## ordered RuBr1.5Cl1.5 in Pm, no. 6
r²SCAN+rVV10 results
net magnetic moment: 0.09 μB/atom

## MgRhAs in P-62m
r²SCAN results
mean Bader charge (Mg): 1.67 e
mean Bader charge (Rh): -0.62 e
mean Bader charge (As): -1.04 e

## Cu2C3N3H5I2 in P-1, no. 2
r²SCAN+rVV10 results
electron density of states mass: 12 m_e
effective density of conduction states at 300 K: 1e+21 per cm³
distance to the next conduction band: 0.06 eV
hole mass: 3.7 m_e
hole density of states mass: 5.8 m_e
effective density of valence states at 300 K: 3.5e+20 per cm³

## Cl in I4/mmm, no. 139
vdW-DF2 results
calculated band gap: 0.00 eV

## GaInCuAgTe4 in I-4, no. 82
r²SCAN + spin-orbit coupling results
remark: The undoped crystal's own electrons and holes change the coefficient by 10 μV/K or more up to 10¹⁸ per cm³ at 600 K and up to 10¹⁹ at 900 K, and the second set's often at heavier doping and lower temperature too. Those values, of which some even have their sign reversed, hang on the gap, and on giving electrons and holes the same relaxation time. r2SCAN usually makes a gap too narrow. HSE06 gives these bands a gap of 0.90 eV
undoped Seebeck coefficient (300 K): -531 μV/K
undoped Seebeck coefficient (600 K): -260 μV/K
undoped Seebeck coefficient (900 K): -170 μV/K

## Au4NiY in F-43m, no. 216
LDA results
volume: 18.0 Å³/atom

## LiSn(CO3)(PO4) in P21/m
r²SCAN results
electrons per atom (filled shells, Sn 5s): 0.6
band centre from the valence band top (filled shells, Sn 5s): -7.93 eV
electrons per atom (filled shells, Sn 5p): 0.9
band centre from the valence band top (filled shells, Sn 5p): -5.60 eV
electrons per atom (filled shells, C 2p): 1.4
band centre from the valence band top (filled shells, C 2p): -5.22 eV

## ZnZr2P in P21/m, no. 11
r²SCAN results
field gradient Vzz (Zn): -4.39 ×10²¹ V/m²
field gradient's asymmetry (Zn): 0.91
quadrupole coupling size (Zn): 12.9 MHz
highest NQR line (Zn): 3.47 MHz
field gradient Vzz (P): 2.04 ×10²¹ V/m²
field gradient's asymmetry (P): 0.69

## MoS3 in C2, no. 5
r²SCAN+rVV10 results
formation energy: -0.72 eV/atom
experiment: MoS3 (phase not stated): formation enthalpy -61.2 kcal/mol, or -0.663 eV/atom (298 K)

## Sn4PtNiFe2Ta4 in I-4, no. 82
r²SCAN results
formation energy: -0.23 eV/atom

## AuBe5-type Pt5U, Au_{Pt} (6-fold site), 5% Au doping
LDA results
density of states within about 0.4 eV of the Fermi level: 1.422 states/eV per atom
spin polarisation near the Fermi level: 42.18 %
net spin moment of the cell: 2.423 μB
largest spin moment on one atom: 0.743 μB

## CuNiRu in P3m1, no. 156
MACE-MPA-0 (machine-learned potential) results
remark: without LO-TO splitting
highest zone-center phonon frequency: 236 cm-1